With PET-OMat-S+D3(BJ) (machine-learned potential), we obtain for GeO5W (space group No. 107) a unit cell volume of 231.3 Å³ and a number of formula units Z of 2.
With vdW-DF-cx, we obtain for rock-salt VO (space group Fm-3m) a unit cell volume of 73.60 Å³ and a number of formula units Z of 4.
Calculations on AuCu4Er (space group No. 216) with r2SCAN yield a unit cell volume of 346.3 Å³ and a number of formula units Z of 4.
Calculations on Pb4Se5Sn (space group No. 87) with r2SCAN+rVV10 yield a volume of the unit cell (Z = 2) of 570.6 Å³ and a volume per atom of 28.53 Å³.
With rev-vdW-DF2, we obtain for Hf4S6Se4Zr (space group No. 156) a unit-cell volume of 347.5 Å³ and a number of formula units Z of 1.
With r2SCAN, we obtain for LuRu2Zr (space group No. 225) a unit cell volume (16 atoms) of 282.4 Å³.
With r2SCAN, we obtain for Cd4MgS6Zn (space group No. 1) a volume of the conventional unit cell of 286.2 Å³ and a number of formula units Z of 1.
Calculations on C2Mg (space group No. 139) with PET-OMAD-S (machine-learned potential) yield a volume of the conventional unit cell (6 atoms) of 72.16 Å³.
With r2SCAN, we obtain for Nd2O6Rb3Tb (space group No. 12) a conventional cell volume (24 atoms) of 440.4 Å³.
Calculations on AsGaInSb (space group No. 160) with SevenNet-0 (machine-learned potential) yield a unit-cell volume (hexagonal axes) of 357.6 Å³, a number of formula units Z of 3 and a volume per atom of 29.80 Å³.
With PBEsol, we obtain for MgAl2Se4 (space group P-42m) a volume of the unit cell of 173.6 Å³ and a number of formula units Z of 1.
With vdW-DF3-opt2, we obtain for 1T-PtS2 (space group P-3m1) a conventional cell volume of 54.03 Å³ and a number of formula units Z of 1.
Calculations on Co4Pd3Ni (space group Amm2) with PBEsol yield a conventional cell volume of 194.0 Å³ and a number of atoms in the cell of 16.
Calculations on olivine-type Al2MgS4 with HSE06 yield a unit cell volume (Z = 4) of 536.5 Å³.
With LDA, we obtain for wurtzite TeZn a unit cell volume of 108.5 Å³ and a number of atoms in the cell of 4.
Calculations on AlInO3 (space group No. 161) with LDA yield a volume of the conventional unit cell (hexagonal axes, 30 atoms) of 295.4 Å³.